Calculated properties

[PBEsol] orthorhombic MoRe₂O₉ (space group #65): volume of the unit cell (24 atoms) = 349.3 Å³
[r2SCAN] orthorhombic Al₄B₃As₇ (space group #44): cell volume V (28 atoms) = 523.2 Å³, volume per atom = 18.68 Å³
[r2SCAN] tetragonal PtCoH (space group #123): unit cell volume (Z = 1) = 29.46 Å³, volume per atom = 9.820 Å³
[r2SCAN] hexagonal HgTi₅B₈ (space group #187): unit-cell volume = 139.9 Å³, number of atoms in the cell = 14
[r2SCAN] orthorhombic In₄PAs₃ (space group #38): cell volume V (16 atoms) = 444.5 Å³
[r2SCAN] tetragonal GaCs₂F₅ (space group #123): unit cell volume = 172.4 Å³, number of formula units Z = 1
[r²SCAN+rVV10] Na5NpSe6 (space group C2/m): volume of the conventional unit cell (24 atoms) = 601.4 Å³
[r2SCAN] Mg3S2Te (space group Immm): conventional cell volume = 245.5 Å³, number of atoms in the cell = 12
[HSE06] trigonal PbNa₂Cl₆ (space group #164) (remark: doubtful: two programs disagree under PBEsol): unit cell volume = 312.3 Å³, number of formula units Z = 1
[r2SCAN] orthorhombic PdV (space group #51): cell volume V (4 atoms) = 55.64 Å³, volume per atom = 13.91 Å³
[r2SCAN] rhombohedral Pt₄Ti (space group #166): cell volume (hexagonal axes, 15 atoms) = 230.0 Å³
[r²SCAN+rVV10] Bi2W2O9 (space group Pbcn): unit cell volume (52 atoms) = 690.0 Å³, volume per atom = 13.27 Å³
[PET-OMat-S (machine-learned potential)] 14H-SiC (space group P3m1): unit cell volume = 293.6 Å³, number of atoms in the cell = 28
[r²SCAN+rVV10] orthorhombic Ga₂BN₂P (space group #44): cell volume V (Z = 2) = 138.4 Å³
[LDA] tetragonal Sr₂KAsO (space group #123): volume of the conventional unit cell (Z = 1) = 118.0 Å³
[HSE06] orthorhombic BeO (space group #36): unit cell volume = 173.0 Å³, number of atoms in the cell = 24